Task: estimate the r²SCAN+rVV10 result for ZrRbS2F (space group P2_1/m, monoclinic) (remark: without LO-TO splitting).
Answer: highest Γ-point phonon frequency 510 cm-1

Task: estimate the GFN1-xTB (tight binding) result for GeSi5C2 (space group Amm2, orthorhombic) (at 3 GPa) (remark: without LO-TO splitting).
Answer: highest Γ-point phonon frequency 542 cm-1